First-principles data

Crystal  Space group  Case  Functional  Remark  Result
Cs2Er2PaS6  C2/m  -  r2SCAN+rVV10  4f levels left out  computed least direct gap 0.69 eV; computed band gap with spin-orbit coupling 0.56 eV
Rb5Sc5In8O21  P1  -  r2SCANh  -  net moment 0.0 μB/atom
Ba2SrGa  Cmcm  -  r2SCAN+rVV10  -  net moment 0.0 μB/atom
Si3Ge4  C2/m  -  r²SCAN  -  shortest distance from Si to its first shell of neighbours 2.349 Å; longest distance from Si to its first shell of neighbours 2.408 Å
InAuSn  F-43m  -  PET-OMat-S (machine-learned potential)  -  lowest optical phonon at the zone centre (negative if imaginary) 100.6 cm⁻¹
C11H11ClN4O2  Cc  -  r2SCAN+rVV10  -  mean electron mass 2.70 m_e
Hf2Mn5B4  Fmmm  -  r²SCAN  -  plasma frequency 2.46 eV; rms Fermi velocity 2.30 ×10⁵ m/s; resistivity times mean free path 21.1 ×10⁻¹⁶ Ω m²; lowest plasma frequency 1.80 eV; highest plasma frequency 3.20 eV; resistivity times mean free path along best axis 14.1 ×10⁻¹⁶ Ω m²
Pd8Al21  I4_1/a  (101) facet, Al-terminated, with PdAl3 beneath  r²SCAN  -  work function 4.3 eV
PbSnAt4  P2/m  -  r2SCAN+rVV10  -  electron mass (along b) 0.18 m_e; electron mass (along c) 0.18 m_e; electron mass (along a) 0.49 m_e
Mg4HgS5  R3m  -  HSE06  -  energy of formation -1.3 eV/atom
LaSc2In3  P4/mmm  Ta substitutional on Sc, substitution level 1/8  vdW-DF-cx  -  density of states within about 0.4 eV of the Fermi level 0.855 states/eV per atom
Cs2NpV3F12  C2/m  -  r2SCAN+U  -  field gradient Vzz (Cs) -6.22 ×10²¹ V/m²; field gradient's asymmetry (Cs) 0.08; quadrupole coupling size (Cs) 0.516 MHz; highest NQR line (Cs) 0.111 MHz
V2MoMnB4  Pmm2  -  r²SCAN  -  nearest neighbours (B–B) 1.80 Å; nearest neighbours (Mn–B) 2.22 Å; nearest neighbours (V–B) 2.23 Å; nearest neighbours (Mo–B) 2.28 Å
diamond-cubic Ge  Fd-3m  Ga on Ge's site next to N on Ge's site  r²SCAN  -  lowest energy found relative to the nearest pair (charge 0, 4.01 Å apart) 0.56 eV; lowest energy found relative to the nearest pair (charge 0, 4.71 Å apart) 0.68 eV; lowest energy found relative to the nearest pair (charge 0, 5.68 Å apart) 0.68 eV
PrZnSn  P6_3/mmc  -  r²SCAN  -  electrons per atom (filled shells, Sn 5p) 3.4; band centre from the Fermi level (filled shells, Sn 5p) -2.32 eV
SnSbO4  Cmmm  -  r²SCAN  -  energy above hull 118 meV/atom; cohesive energy 4.43 eV/atom; density 6.60 g/cm³; formation energy with spin-orbit coupling -1.554 eV/atom
YWB4  Pbam  -  r²SCAN  -  nearest neighbours (B–B) 1.76 Å; nearest neighbours (W–B) 2.36 Å; nearest neighbours (Y–B) 2.67 Å
Ni6InSb  P-6m2  -  r²SCAN  -  resistivity from phonons at 300 K (in the basal plane) 19.81 μΩ cm; resistivity from phonons at 300 K (along c) 9.434 μΩ cm; electron-phonon coupling constant λ 0.184; electrons' mean free path at 300 K 10.22 nm
Pd4Au3Al2  C2/m  -  r²SCAN  -  mean interband ε2 from 800 to 2500 nm 29
Co4AgIr  P4/mmm  -  LDA  -  density of states within about 0.2 eV of the Fermi level 1.380 states/eV per atom; spin polarisation near the Fermi level -35.03 %; largest spin moment on one atom 1.673 μB
LiAgHgSnS4  I-4  S vacancy  the study of a defect in HSE06 (with r2SCAN's lattice and size correction)  -  defect's donor level by HSE06, below the conduction-band bottom 1.23 eV; distance of the anion vacancy's deepest level from a band edge, by HSE06 0.71 eV
Ba2Cd(BO3)2  C2/m  at a temperature of 300 K  r²SCAN  -  median free path (heat carriers) 20 nm; median speed (heat carriers) 2.3 km/s; median lifetime (heat carriers) 6.2 ps
Cu3Ag4  I4/mmm  -  r²SCAN  -  bulk modulus 120 GPa
YNaSSe  Cmmm  -  DD-r2SCANH  -  computed smallest direct gap 3.153 eV